Formula, Space group, System, Method, Result
xenotime yttrium phosphate, "I4₁/amd, #141", -, "r2SCAN, quasi-harmonic to first order", thermal pressure coefficient at 300 K by r2SCAN 1.78 MPa/K
FeB-type CuLa, -, -, r2SCAN meta-GGA, net magnetic moment 0.00 μB/atom
SnAl₂Ga₂O₈, "C2/m, #12", +2% biaxial strain in the (001) plane, DFT (PBEsol), "energy relative to the unstrained cell 8.153 meV/atom; mean in-plane stress, positive in tension 6.198 GPa"
Sn₂GaKSe₆, "P1, #1", -, r2SCAN+rVV10, density 4.58 g/cm³; energy above competing phases 21 meV/atom; cohesive energy 3.41 eV/atom
CuCsO, "Cmcm, #63", -, r2SCAN meta-GGA, change of the mean refractive index with pressure 43.24 10⁻³ per GPa; largest stress-optic coefficient 87.45 per TPa; largest acousto-optic figure of merit for longitudinal sound 404.55 10⁻¹⁵ s³/kg; largest Brillouin figure n⁷p²/ρv 1280.2 10⁻⁹ m² s/kg
half-Heusler titanium cobalt antimonide, -, -, r2SCAN meta-GGA, lowest optical phonon at the zone centre (negative if imaginary) 237.0 cm⁻¹
Mg₂ScO₅B, "P2/m, #10", -, DFT (PBE), formation energy -2.88 eV/atom
AlGa₂P₃, "I-4m2, #119", -, HSE06 hybrid DFT, calculated smallest direct gap 2.516 eV